formula; space group; theory; result
TlIrO3; R-3; r2SCAN+rVV10; "modulus of rigidity (G) 25.0 GPa; modulus of elasticity 65.7 GPa; Poisson's ratio (μ) 0.32; crystallographic density Dx 9.56 g/cc; bulk modulus −V(∂P/∂V) 37.8 GPa; universal anisotropy index A^U 2.9"
Sn3Bi2Te6; #166; r2SCAN+rVV10; "modulus of rigidity (G) 23.4 GPa; modulus of elasticity 57.7 GPa; Poisson's ratio (μ) 0.23; crystallographic density Dx 7.00 g/cc; bulk modulus −V(∂P/∂V) 35.2 GPa; universal anisotropy index A^U 1.8"
Cs3Sc8Zr3Se16; R3m; PBEsol; "modulus of rigidity (G) 30 GPa; modulus of elasticity 77 GPa"
SnZn3Au4La2; #115; r²SCAN; "modulus of rigidity (G) 21.1 GPa; modulus of elasticity 58.9 GPa; Poisson's ratio (μ) 0.40; crystallographic density Dx 10.7 g/cc; bulk modulus −V(∂P/∂V) 93.6 GPa; universal anisotropy index A^U 1.4"
In2Ag4La3; #12; r²SCAN; "modulus of rigidity (G) 18.8 GPa; modulus of elasticity 51.0 GPa; Poisson's ratio (μ) 0.36; crystallographic density Dx 7.71 g/cc; bulk modulus −V(∂P/∂V) 53.8 GPa; universal anisotropy index A^U 1.0"
AlAgTe2; #31; r2SCAN+rVV10; "modulus of rigidity (G) 15.0 GPa; modulus of elasticity 40.5 GPa; Poisson's ratio (μ) 0.35; crystallographic density Dx 5.31 g/cc; bulk modulus −V(∂P/∂V) 44.7 GPa; universal anisotropy index A^U 0.78"
Sr2Pd4AlGe3; P-4m2; r²SCAN; "modulus of rigidity (G) 32.2 GPa; modulus of elasticity 86.5 GPa; Poisson's ratio (μ) 0.34; crystallographic density Dx 7.13 g/cc; bulk modulus −V(∂P/∂V) 92.0 GPa; universal anisotropy index A^U 0.73"
Ca4Sb2N; #139; r2SCAN+rVV10; "modulus of rigidity (G) 27.8 GPa; modulus of elasticity 71.0 GPa; Poisson's ratio (μ) 0.27; crystallographic density Dx 3.85 g/cc; bulk modulus −V(∂P/∂V) 52.4 GPa; universal anisotropy index A^U 0.75"
MnMg4S5; #12; r²SCAN; "modulus of rigidity (G) 55.0 GPa; modulus of elasticity 135 GPa; Poisson's ratio (μ) 0.22; crystallographic density Dx 2.95 g/cc; bulk modulus −V(∂P/∂V) 80.7 GPa; universal anisotropy index A^U 0.01"
InGaAs2; I-42d; r2SCAN+rVV10; "modulus of rigidity (G) 37 GPa; modulus of elasticity 93 GPa"
LaCa8; #139; r²SCAN; "modulus of rigidity (G) 9.5 GPa; modulus of elasticity 24.4 GPa; Poisson's ratio (μ) 0.28; crystallographic density Dx 1.98 g/cc; bulk modulus −V(∂P/∂V) 18.6 GPa; universal anisotropy index A^U 4.5"
Zr3PbCa2O9; #62; r²SCAN; "modulus of rigidity (G) 85 GPa; modulus of elasticity 217 GPa"